Computed values

Sc4Cu2AgGa (R-3m, No. 166)
functional: r²SCAN
nearest neighbours (Sc–Cu): 2.84 Å
nearest neighbours (Sc–Ga): 2.85 Å
nearest neighbours (Sc–Ag): 2.88 Å

ZrIrZn11 (C2/m, No. 12)
functional: r²SCAN
nearest neighbours (Zn–Zn): 2.52 Å
nearest neighbours (Ir–Zn): 2.53 Å
nearest neighbours (Zr–Zn): 3.04 Å

La6Sb3P2Se (C2/m)
functional: r2SCAN+rVV10
nearest neighbours (La–P): 3.03 Å
nearest neighbours (La–Se): 3.12 Å
nearest neighbours (La–Sb): 3.17 Å

Zr12CuAl3 (P4/mmm)
functional: r²SCAN
nearest neighbours (Zr–Cu): 3.05 Å
nearest neighbours (Zr–Zr): 3.05 Å
nearest neighbours (Zr–Al): 3.07 Å

Na2S·5H2O (Cmcm, No. 63)
functional: r2SCAN+rVV10
nearest neighbours (O–H): 0.98 Å
nearest neighbours (H–S): 2.27 Å
nearest neighbours (Na–O): 2.33 Å

WTeBr9 (P21/m)
functional: r2SCAN+U+rVV10
nearest neighbours (W–Br): 2.42 Å
nearest neighbours (Te–Br): 2.52 Å

Sr2Ca3Zn2 (C2/m, No. 12)
functional: r²SCAN
nearest neighbours (Ca–Zn): 3.16 Å
nearest neighbours (Sr–Zn): 3.32 Å

C22H24O6S2 (P-1)
functional: r2SCAN+rVV10
nearest neighbours (C–H): 1.08 Å
nearest neighbours (C–O): 1.21 Å
nearest neighbours (C–C): 1.39 Å
nearest neighbours (C–S): 1.81 Å